formula & symmetry & method & remark & result \\
\hline
Ca2AlRhO5 & Cmc21 & r2SCAN meta-GGA & signs depend on the cell's orientation & Pockels coefficient (r33) 1.71 pm/V; Pockels coefficient (r42) -0.87 pm/V; Pockels coefficient (r13) 0.55 pm/V; Pockels coefficient (r51) 0.31 pm/V; Pockels coefficient (r23) -0.26 pm/V \\
La$_2$WO$_6$ & Pmn2$_1$ & r2SCAN meta-GGA & signs depend on the cell's orientation & Pockels coefficient (r13) -1.13 pm/V; Pockels coefficient (r33) -0.70 pm/V; Pockels coefficient (r51) -0.19 pm/V; Pockels coefficient (r23) 0.10 pm/V; Pockels coefficient (r42) 0.08 pm/V \\
Ca3La3(BO3)5 & P63mc & r2SCAN meta-GGA & signs depend on the cell's orientation & Pockels coefficient (r13) 0.35 pm/V; Pockels coefficient (r33) -0.31 pm/V; Pockels coefficient (r51) -0.21 pm/V \\
Zn$_4$Si$_2$O$_7$(OH)$_2$·H$_2$O & Imm2 & r2SCAN meta-GGA & signs depend on the cell's orientation & Pockels coefficient (r13) -0.78 pm/V; Pockels coefficient (r33) -0.67 pm/V; Pockels coefficient (r42) 0.52 pm/V; Pockels coefficient (r51) -0.49 pm/V; Pockels coefficient (r23) 0.05 pm/V \\
berlinite-type GaPO$_4$ & - & r2SCAN meta-GGA & signs depend on the cell's orientation & Pockels coefficient (r11) -0.69 pm/V; Pockels coefficient (r41) -0.11 pm/V \\
HfTiO4 & P21212 & r2SCAN meta-GGA & signs depend on the cell's orientation & Pockels coefficient (r41) 10.9 pm/V; Pockels coefficient (r52) 9.39 pm/V; Pockels coefficient (r63) 1.00 pm/V \\
GaTaO$_4$ & Pnc2 & r2SCAN meta-GGA & signs depend on the cell's orientation & Pockels coefficient (r33) 5.19 pm/V; Pockels coefficient (r51) 2.06 pm/V; Pockels coefficient (r42) 1.89 pm/V; Pockels coefficient (r13) 1.89 pm/V; Pockels coefficient (r23) 1.12 pm/V \\
ordered Mg$_{0.5}$Cd$_{0.5}$S & P$\bar{4}$m2 & r2SCAN meta-GGA & signs depend on the cell's orientation & Pockels coefficient (r51) -1.86 pm/V; Pockels coefficient (r13) -1.77 pm/V \\
monoclinic Cu$_2$SiS$_3$ & - & r2SCAN meta-GGA & signs depend on the cell's orientation & Pockels coefficient (r21) 1.83 pm/V; Pockels coefficient (r62) 1.78 pm/V; Pockels coefficient (r42) 1.75 pm/V; Pockels coefficient (r11) -1.53 pm/V; Pockels coefficient (r23) 1.30 pm/V; Pockels coefficient (r31) 0.99 pm/V \\